r²SCAN gives tetragonal Al$_4$Zn$_3$PdCa$_2$ (P$\bar{4}$m2, #115) a wavelength of the dip in reflectivity of 420 nm and a R at the reflectance dip of 49 %.
r²SCAN+D3(BJ) predicts that OsCl2F6 (R-3) has a magnetic moment per atom of 0.22 Bohr magnetons per atom.
r²SCAN gives trigonal Al$_2$Cr$_3$TiC$_2$ (P3m1, #156) a maximum integrated spin magnetization within an atomic sphere of 1.44 μ_B.
r²SCAN+U+rVV10 gives monoclinic CoMgBr$_4$ (C2/m, #12) an electric field gradient (EFG) V$_{zz}$ at magnesium nuclei of 0.146 ×10²¹ V/m², a Mg-site field-gradient asymmetry parameter of 0.60, a size of the Mg NMR quadrupolar coupling C$_Q$ of 0.704 MHz, a Mg NQR frequency ν$_{NQR}$ (highest line) of 0.199 MHz, an electric field gradient (EFG) V$_{zz}$ at cobalt nuclei of 8.29 ×10²¹ V/m² and a Co-site field-gradient asymmetry parameter of 0.08.
r²SCAN predicts that tetragonal Ba$_3$SiO$_5$ (I4/mcm, #140) has an elastic shear modulus of 40 GPa and a Young's modulus of elasticity of 103 GPa.
r²SCAN with spin–orbit coupling gives Ca4Te3S (P2/c) a split-off energy Δ$_{so}$ of 0.75 eV, a valence-band spin splitting Δ$_v$ of 0.00 meV, a valence-band linear Rashba/Dresselhaus spin-splitting coefficient of 0.00 eV Å, a spin-orbit-induced spin splitting in the conduction band of 0.00 meV and a conduction-band spin-splitting constant α of 0.00 eV Å.
r²SCAN+U shifted to the HSE06 gap predicts that Na3FeIn2O6 (C2/m) has a n(0) of 1.90, an electronic dielectric constant of 3.62, a refractive index n (λ = 589 nm) of 1.95, a long-wavelength Δn of 0.111, a birefringence (λ = 589 nm) of 0.127 and a V-number of 23.
r²SCAN+rVV10 gives triclinic TeS (P1, #1) a calculated minimum direct band gap of 1.32 eV and a calculated fundamental gap including spin–orbit effects of 0.88 eV.
r²SCAN+rVV10 gives triclinic Sn$_2$InYCl$_8$ (P$\bar{1}$, #2) an E_above_hull of 62 meV/atom, an E$_{coh}$ of 3.67 eV/atom, a ρ of 3.39 g cm⁻³ and a formation energy with SOC of -1.625 eV/atom.
r²SCAN gives cubic Ni$_3$Y$_3$Sb$_4$ (I$\bar{4}$3d, #220) a calculated fundamental gap including spin–orbit effects of 0.00 eV.
r²SCAN gives BaCaCuGe3 (Fmmm) a ħω_p of 1.56 eV, a Fermi velocity v$_F$ (rms) of 3.37 ×10⁵ m/s, an electrical resistivity times electron MFP of 73.4 ×10⁻¹⁶ Ω m², a minimum plasma frequency of 0.99 eV, a largest intraband plasma frequency of 2.23 eV and a product of resistivity and electron mean free path along the most favourable axis of 35.6 ×10⁻¹⁶ Ω m².
r²SCAN predicts that monoclinic Ga$_3$Y$_5$ (C2/m, #12) has a ΔH$_f$ of -0.60 eV/atom.
r²SCAN+U gives monoclinic Ti$_3$HfO$_5$ (Cc, #9) a largest local moment of 1.18 μ_B and a saturation magnetization of 0.00 T.
r²SCAN gives Ba2Zn2In (C2/m) a barium 5d density of states at the Fermi energy per eV per barium atom of 0.93, a zinc 3d density of states at the Fermi energy per eV per zinc atom of 0.008, an indium 5s density of states at the Fermi energy per eV per indium atom of 0.033 and an indium 5p density of states at the Fermi energy per eV per indium atom of 1.02.
r²SCAN predicts that tetragonal Zn$_2$Ag$_2$Mg (P4/mbm, #127) has a mean Bader effective charge Q$_B$ of Mg of 1.46 e, a mean Bader effective charge Q$_B$ of Ag of -0.74 e and a mean Bader effective charge Q$_B$ of Zn of 0.01 e.
r²SCAN predicts that K3LiIrO4 (C2/c) has a compression modulus of 44 GPa.
GGA-PBEsol predicts that LaIrIn2 (Cmcm) has a compression modulus of 95 GPa.
r²SCAN with HSE06 band edges gives Mg$_\text{Sc}$ in orthorhombic Sc$_2$SrS$_4$ (Pnma, #62) (4c site (0.06, 0.25, 0.39), most favorable growth conditions for this defect) (remark: further charges may be stable) an energy of defect formation with the Fermi level at the gap centre of 0.11 eV.
r²SCAN predicts that tetragonal Rh$_2$Mg$_2$Ca (P4/mbm, #127) has a lightness in the CIE L*a*b* color space of 77, an a* (CIELAB colour) of 3, a yellowness (b*) of 1 and a C* value in CIELAB color space of 3.
r²SCAN gives orthorhombic CoPSe (Pbca, #61) an elastic shear modulus of 113 GPa, a Young's modulus of elasticity of 267 GPa, a Poisson's ratio σ of 0.18, a ρ of 6.35 g cm⁻³, an inverse volume compressibility of 138 GPa and a universal anisotropy factor A$_U$ of 0.18. In experiments on CoPSe (Pbca), the density is 6.39 g/cm³ (pararammelsbergite type, 298 K, X-ray density).
r²SCAN+rVV10 predicts that Al$_{0.45}$Sr$_{0.27}$Si$_{0.23}$Ba$_{0.05}$O$_{0.853}$N$_{0.401}$ glass (remark: a learned potential made the glass; this method failed its lab check; its conductivities tend to be low) has a thermal conductivity at 600 K from Allen-Feldman theory of 0.896 W m⁻¹ K⁻¹.
r²SCAN+rVV10 gives monoclinic SnIn$_3$Pt$_3$PdTi$_4$Li$_3$ (Cm, #8) a ρ of 9.19 g cm⁻³, a signed distance to the hull of all other phases (positive above) of 12 meV/atom and an E$_{coh}$ of 4.63 eV/atom.
r²SCAN predicts that La2Mn2Si2N (C2/m) has a calculated band gap of 0.00 eV.
MACE-MPA-0+D3(BJ) (machine-learned potential) gives Ag3AsO3 (R3c) (+1.5% biaxial strain in the (0001) plane, other dimensions held) a strain energy E$_s$ of 3.044 meV/atom and an average in-plane stress (tensile positive) of 2.164 GPa.